{"compound": "La2SnTe5", "space_group": "#55", "method": "r²SCAN+rVV10", "5s-projected electron count per Te site in the occupied bands": 1.7, "E_F-referenced center of mass of the occupied Te 5s partial DOS [eV]": -11.22, "5p-projected electron count per Te site in the occupied bands": 4.4, "E_F-referenced center of mass of the occupied Te 5p partial DOS [eV]": -2.74}
{"compound": "CsKHgBr4", "space_group": "#11", "method": "r²SCAN+rVV10", "convex hull distance ΔE_hull [meV/atom]": 16, "cohesive energy (E_coh) [eV per atom]": 2.59, "calculated density [g/cm³]": 4.45, "formation energy E_f calculated with spin–orbit coupling (SOC) [eV per atom]": -1.396}
{"compound": "ordered Sr0.5Ca0.5S3", "space_group": "#5", "system": "electron transport", "method": "r²SCAN + spin-orbit coupling", "S at carrier concentration 1e+18 cm⁻³ and T = 300 K [uV/K]": -502, "S at carrier concentration 1e+19 cm⁻³ and T = 300 K [uV/K]": -309, "S at carrier concentration 1e+20 cm⁻³ and T = 300 K [uV/K]": -155, "S at carrier concentration 1e+21 cm⁻³ and T = 300 K [uV/K]": -70}
{"compound": "Ba3Sr3As4P2", "space_group": "#189", "method": "r²SCAN+rVV10", "B/G ratio": 1.84, "P-wave velocity V_P [km s⁻¹]": 4.05, "transverse sound velocity [km s⁻¹]": 2.28, "Debye sound velocity v_D [km s⁻¹]": 2.53, "T_D [K]": 237, "κ_ph,min [W/m·K]": 0.47}
{"compound": "CaCdSn2O6", "space_group": "#44", "method": "SevenNet-0+D3(BJ) (machine-learned potential)", "incompressibility [GPa]": 158}
{"compound": "BaSi4O9", "space_group": "#188", "method": "DFT-r2SCAN", "mass-specific heat capacity at room temperature [kJ/(kg K)]": 0.554}
{"compound": "K2ZnO2", "space_group": "#139", "method": "DFT (LDA)", "remark": "without LO-TO splitting", "highest-frequency Γ mode without LO–TO splitting [cm⁻¹]": 786}
{"compound": "Mn3Fe3Ga2", "space_group": "#47", "method": "DFT-r2SCAN", "incompressibility [GPa]": 122}